Simulation summary

r²SCAN run on Fe13Co2 (C2/m) finished: volumetric mass density = 8.07 g/cm3
r²SCAN run on Re₂Si (Fddd) finished: volumetric mass density = 16.29 g/cm3, formation energy with respect to competing phases = 167 meV per atom, atomisation energy per atom = 6.67 eV atom⁻¹, density of states at the Fermi level = 0.73 per eV per atom
r²SCAN run on ZrSnSe4 (P-3m1) finished: volumetric mass density = 5.33 g/cm3, atomisation energy per atom = 4.18 eV atom⁻¹
r²SCAN run on La₂NiCdO₆ (R3), ordering with R3 symmetry, 43% of pairs unlike finished: volumetric mass density = 6.968 g/cm3, mean NN distance = 2.026 Å, length of lattice vector a = 5.798 Å, c-axis lattice parameter = 26.76 Å
r²SCAN run on PtPdGeSi (P4mm) finished: volumetric mass density = 11.01 g/cm3, mean NN distance = 2.469 Å, length of lattice vector a = 3.490 Å, c-axis lattice parameter = 4.982 Å, average of the 10 shortest interatomic distances from the Pd site = 2.729 Å
r²SCAN run on Lu₂ScInO (P4/mmm) finished: volumetric mass density = 9.143 g/cm3, mean NN distance = 2.459 Å, length of lattice vector a = 4.633 Å, c-axis lattice parameter = 4.449 Å, average of the 2 shortest interatomic distances from the Lu site = 2.316 Å
r²SCAN run on Ba₁₂V₄O₁₉ (C2/m) finished: volumetric mass density = 5.71 g/cm3, formation energy with respect to competing phases = 16 meV per atom, atomisation energy per atom = 5.65 eV atom⁻¹, density of states at the Fermi level = 0.28 per eV per atom
r²SCAN run on Dy₅Si₃C (P6₃/mcm) finished: volumetric mass density = 7.62 g/cm3
r2SCAN+rVV10 run on melt-quenched amorphous (ZrO₂)₀.₇₇(SiO₂)₀.₂₃ (remark: a learned potential made the glass) finished: gravimetric density = 4.712 g/cm3, Young's modulus = 123.035 GPa, cation coordination number (mean) = 5.813, avg. bond length = 2.049 Å, formation energy E_f = -3.479 eV atom⁻¹
r²SCAN run on SrNiSi (P4/nmm) finished: volumetric mass density = 4.103 g/cm3, mean NN distance = 2.588 Å, length of lattice vector a = 3.984 Å, c-axis lattice parameter = 8.896 Å, average of the 4 shortest interatomic distances from the Ni site = 2.277 Å
r²SCAN run on BaSrF4 (P4/mmm) finished: volumetric mass density = 4.64 g/cm3, formation energy with respect to competing phases = 16 meV per atom, atomisation energy per atom = 5.42 eV atom⁻¹
HSE06 run on In₂AlGaTe₂Se₂ (P1) finished: volumetric mass density = 5.048 g/cm3, mean NN distance = 2.625 Å, length of lattice vector a = 6.522 Å, length of lattice vector b = 6.736 Å, c-axis lattice parameter = 7.124 Å, mean interatomic distance between selenium and its 2 nearest neighbouring atoms = 2.420 Å
r2SCAN+rVV10 run on NaOH·H₂O (Pbca) finished: volumetric mass density = 1.86 g/cm3, formation energy with respect to competing phases = 13 meV per atom, atomisation energy per atom = 3.59 eV atom⁻¹; vs measured: density 1710 kg/m³, or 1.71 g/cm³
r²SCAN run on LuZr (P-6m2) finished: volumetric mass density = 8.57 g/cm3, formation energy with respect to competing phases = 57 meV per atom, atomisation energy per atom = 4.95 eV atom⁻¹, density of states at the Fermi level = 1.36 per eV per atom
r2SCAN+D4 run on HgAs₂ (P-3m1) finished: volumetric mass density = 7.09 g/cm3, formation energy with respect to competing phases = 24 meV per atom
r²SCAN run on Sc₂Co₂Pd₂CdIn (P4mm) finished: volumetric mass density = 8.23 g/cm3, formation energy with respect to competing phases = 75 meV per atom, atomisation energy per atom = 4.13 eV atom⁻¹, density of states at the Fermi level = 0.43 per eV per atom
r2SCAN+rVV10 run on melt-quenched amorphous Ge₁₂Se₈₈ (remark: a learned potential made the glass) finished: gravimetric density = 4.194 g/cm3, Young's modulus = 11.575 GPa, mean coordination number ⟨r⟩ = 2.237, avg. bond length = 2.367 Å, formation energy E_f = -0.017 eV atom⁻¹
r2SCAN+U run on scheelite-type UGeO₄ finished: volumetric mass density = 8.47 g/cm3, formation energy with respect to competing phases = 2 meV per atom
r²SCAN run on MgZr₆Ga (Fm-3m) finished: volumetric mass density = 6.22 g/cm3, atomisation energy per atom = 4.99 eV atom⁻¹, density of states at the Fermi level = 0.903 per eV per atom
r²SCAN run on ordered Mg₀.₇₅Hg₀.₂₅O (Pmn2₁) finished: volumetric mass density = 5.36 g/cm3, formation energy with respect to competing phases = 128 meV per atom, atomisation energy per atom = 4.32 eV atom⁻¹
r²SCAN run on NaTi₂W₂N₅ (R-3m) finished: volumetric mass density = 9.13 g/cm3, atomisation energy per atom = 6.17 eV atom⁻¹, density of states at the Fermi level = 0.21 per eV per atom
r²SCAN run on MgCa3O4 (Pmmm) finished: volumetric mass density = 3.373 g/cm3, mean NN distance = 2.288 Å, length of lattice vector a = 3.289 Å, length of lattice vector b = 4.712 Å, c-axis lattice parameter = 6.622 Å, average of the 6 shortest interatomic distances from the Ca site = 2.365 Å
rVV10 run on VWS₄ (C2/m) finished: volumetric mass density = 5.574 g/cm3, mean NN distance = 2.392 Å, length of lattice vector a = 24.68 Å, length of lattice vector b = 3.220 Å, c-axis lattice parameter = 5.588 Å, cell angle beta (conventional cell) = 103.1 degrees
r2SCAN+U run on TlTiVO₅ (Pnma) finished: volumetric mass density = 5.94 g/cm3, formation energy with respect to competing phases = 34 meV per atom